Simulation summary

LaYRh4Si4 (space group P4/mmm)
functional: r2SCAN meta-GGA
Fermi-level density of states: 0.46 per eV per atom

Hf4C2BiSe (space group P-6m2)
functional: r2SCAN meta-GGA
Fermi-level density of states: 0.28 per eV per atom

VNb14Ti (space group P4/mmm)
functional: r2SCAN meta-GGA
Fermi-level density of states: 1.28 per eV per atom

GaRhMg2Sr (space group P4/mmm)
functional: r2SCAN meta-GGA
Fermi-level density of states: 0.46 per eV per atom

Zn7IrSr2 (space group P-4m2)
functional: r2SCAN meta-GGA
Fermi-level density of states: 0.50 per eV per atom

AlGaCu2Sr (space group Imm2)
functional: r2SCAN meta-GGA
Fermi-level density of states: 0.42 per eV per atom

Al4AgPtY2 (space group Amm2)
functional: r2SCAN meta-GGA
Fermi-level density of states: 0.26 per eV per atom

SnLa6Sb2Te3 (space group C2/m)
functional: r²SCAN+rVV10
Fermi-level density of states: 0.38 per eV per atom